## orthorhombic SiSe2
r²SCAN+rVV10 results
density: 3.68 g cm⁻³
energy relative to the most stable decomposition products: 15 meV per atom
crystal binding energy relative to isolated atoms: 3.90 eV per atom
expt.: density = 3.65 g/cm³; SiSe2 (phase not stated): cohesive energy = 3.61 eV per atom (heats of formation)

## FeSeS (space group P2/m), 1 + 1 superlattice
PET-OMat-S (machine-learned potential) results
formation enthalpy: -0.40 eV per atom

## W2AlN (space group P63/mmc)
PET-OMAD-S (machine-learned potential) results
mean atomic volume: 12.6 Å3/atom

## MgAgSn (space group F-43m)
PET-OMAD-S (machine-learned potential) results
Voigt–Reuss–Hill shear modulus: 18.46 GPa
aggregate Young's modulus Y (VRH): 50.22 GPa
elastic stiffness coefficient c11: 76.82 GPa
elastic stiffness coefficient c12: 51.67 GPa
elastic stiffness coefficient c44: 23.87 GPa
Hill-averaged Poisson ratio: 0.361